DFT results

crystal, space group, case, method, remark, result
Hf6CO, P-31c, -, isotropic Eliashberg theory in r²SCAN, -, superconducting temperature by isotropic Eliashberg theory in r2SCAN 0.0 K
C4H5LiO2, "C2/c, #15", -, r²SCAN and r²SCAN+rVV10, -, highest polar longitudinal frequency 3158 cm-1
MoCr3, "Cmcm, #63", -, DFT (r2SCAN), -, bulk modulus 144 GPa
RuAl(110) in contact with YAlO3(100), -, -, r²SCAN+rVV10, -, spacing 1.70 Å
YI2F, Immm, -, r²SCAN+rVV10, -, electron effective mass 0.69 m_e
TaTcSi, "P-62m, #189", -, DFT (r2SCAN), -, nearest neighbours (Tc–Si) 2.41 Å; nearest neighbours (Ta–Si) 2.65 Å
Mo2Re2H3(100) surface, "Pbam, #55", -, DFT (r2SCAN), -, work function 4.76 eV
ZnInAlSe4, "I-4, #82", hole transport, HSE06 + SOC, -, "highest power factor over relaxation time (with a coefficient of at least 100 microvolt per K, 300 K) 12 ×10¹⁰ W/(m K² s)"
BaSrMgMoO6, F-43m, at 20 GPa, hybrid DFT (HSE06), -, calculated band gap 3.59 eV
NaCuF5, "C2/c, #15", -, DFT (r2SCAN), -, energy above hull 30 meV/atom; cohesive energy 3.16 eV/atom; density 3.30 g/cm³
Zr2Ta2MoC5, "C2/m, #12", "neutral interstitial C (C_i), 30-atom supercell, elemental reference states", hybrid DFT (HSE06), doubtful: it includes the strain energy of another functional's geometry, formation energy 3.28 eV
Ca4NiZn3, "Pmm2, #25", -, DFT (r2SCAN), -, field gradient Vzz (Ni) 1.65 ×10²¹ V/m²; field gradient's asymmetry (Ni) 0.60; quadrupole coupling size (Ni) 6.45 MHz; highest NQR line (Ni) 3.41 MHz